First-principles data

Sn2Ni9V (#123); DFT (r2SCAN); magnetic moment per formula unit 0.00 μB
Al5Sr3P (#11); DFT (r2SCAN); magnetic moment 0.00 μB per formula unit